First-principles data

HSE run on orthorhombic BeSiN2, (100) facet, slab thickness = 12.4 Å finished: average nearest-neighbour interatomic distance = 1.689 Å, film thickness (nucleus to nucleus) = 10.69 Å, shortest interatomic distance = 1.558 Å
r²SCAN run on hexagonal ZnAgZr in P-62m, #189, under +3.6% shear between [0001] and [1-100] finished: average nearest-neighbour interatomic distance = 2.690 Å, min. Ag–1NN distance = 2.611 Å, largest Ag–ligand distance in the first coordination shell = 2.968 Å
r²SCAN run on monoclinic TiZrN in C2/m, #12, (001) facet, slab thickness = 19.7 Å finished: average nearest-neighbour interatomic distance = 2.127 Å, film thickness (nucleus to nucleus) = 17.25 Å, shortest interatomic distance = 2.028 Å
rev-vdW-DF2 run on orthorhombic HoSBr in Pmmn, #59, cell parameters taken from HoSI finished: average nearest-neighbour interatomic distance = 2.760 Å, average distance from the Br site to its 2 nearest neighbors = 2.836 Å